First-principles data

At the r2SCAN+rVV10 level, cesium barium uranium sulfide (Cs₂Ba₂US₆) (space group C2/m, no. 12) shows a Cs-projected mean phonon frequency of 55 cm-1, a Ba-projected mean phonon frequency of 89 cm-1, a U-projected mean phonon frequency of 125 cm-1 and a S-projected mean phonon frequency of 200 cm-1. At the r2SCAN level, α-MgH2 (space group P42/mnm) (at 600 K) shows a frequency ω at which the normalized cumulative κ_L reaches 50% of 150 cm-1 and a frequency ω at which the normalized cumulative κ_L reaches 90% of 492 cm-1. According to TASK, Co₃Ni intermetallic (space group Pmmn, no. 59) has a total magnetic moment per atom of 1.52 μB per atom. At the r2SCAN level, Ti₆HfAl intermetallic (space group P-6m2, no. 187) shows an average volume per atom of 17.7 Å^3/atom. According to r2SCAN, Mg₃ZrAu₄ intermetallic (space group P4/mmm, no. 123) has a shear modulus G of 36.6 GPa, a Young's modulus E of 98.0 GPa, a transverse contraction ratio of 0.34, a calculated density of 10.9 g/cm^3, a bulk modulus (K) of 101 GPa and a universal elastic anisotropy index of 1.9. At the r2SCAN level, BaLaAu₂Sn₂ intermetallic (space group P-3m1, no. 164) shows a mean Bader charge on barium atoms of 1.32 e, a mean Bader charge on lanthanum atoms of 1.60 e, a mean Bader charge on gold atoms of -1.10 e and a mean Bader charge on tin atoms of -0.36 e. According to r2SCAN, the 119Sn Mössbauer spectrum of ZrCoNiSn (space group F-43m) has a δ(Sn) relative to CaSnO₃ or SnO₂ of 1.23 mm/s, a ΔE_Q(Sn) of 0.13 mm/s, a principal EFG component V_zz at the Sn site of -1.56 ×10²¹ V/m² and a quadrupole asymmetry parameter for tin of 0.00. At the r2SCAN+rVV10 level, Ca2HgCl6 (space group C2/m) shows a ΔH_f of -2.11 eV per atom. According to r2SCAN+rVV10, C15H15FN2OS (space group Cc) has a number of 2p electrons per nitrogen atom in filled states of 3.7, a centre of gravity of the occupied N 2p states with respect to the top of the valence band of -6.62 eV, a number of 3p electrons per sulfur atom in filled states of 3.9, a centre of gravity of the occupied S 3p states with respect to the top of the valence band of -4.26 eV, a number of 2p electrons per fluorine atom in filled states of 5.2 and a centre of gravity of the occupied F 2p states with respect to the top of the valence band of -7.26 eV. At the r2SCAN level, a (001)-oriented surface of ErAuAl intermetallic (space group Pnma, no. 62) (Er termination above Au) shows a workfunction of 3.38 eV. At the r2SCAN level, Sr2TmReO6 (space group Fm-3m) shows a free-carrier plasma frequency of 2.04 eV, an RMS Fermi velocity of 2.62 ×10⁵ m/s, a resistivity–mean free path product (ρλ) of 32.1 ×10⁻¹⁶ Ω m² and a current spin polarisation P of 100 %. At the r2SCAN level, Ca2GeS4 (space group Ama2) shows an electron effective mass along c of 0.50 m0, a m_e*[100] of 0.67 m0 and an effective electron mass in the b direction of 0.74 m0. At the r2SCAN+rVV10 level, the neutral manganese vacancy in magnesium manganese telluride (Mg₃MnTe₄) (space group P-4m2, no. 115) (manganese-rich environment) shows a formation energy without structural relaxation of 3.24 eV and a change in total magnetic moment of 3 μB. According to r2SCAN, Zr2PdGa8 (space group P4/mmm) has a free-carrier plasma frequency of 4.88 eV, an RMS Fermi velocity of 7.60 ×10⁵ m/s, a resistivity–mean free path product (ρλ) of 16.4 ×10⁻¹⁶ Ω m², a smallest principal plasma frequency of 3.36 eV, a Drude plasma energy (maximum over directions) of 5.49 eV and a best-axis ρλ of 13.3 ×10⁻¹⁶ Ω m². At the r2SCAN level, Pd₆CuAg₂ intermetallic (space group Fmmm, no. 69) shows a C_abs/V of a small sphere in water (400–700 nm) of 20 μm²/μm³ and a C_abs/V of a small sphere in water (700–1350 nm) of 4.1 μm²/μm³. At the r2SCAN level, uranium gold antimonide (UAuSb₂) (space group P4/nmm, no. 129) shows a free-carrier plasma frequency of 3.55 eV, an RMS Fermi velocity of 6.01 ×10⁵ m/s, a resistivity–mean free path product (ρλ) of 32.3 ×10⁻¹⁶ Ω m², a smallest principal plasma frequency of 1.53 eV, a Drude plasma energy (maximum over directions) of 4.21 eV and a best-axis ρλ of 25.5 ×10⁻¹⁶ Ω m².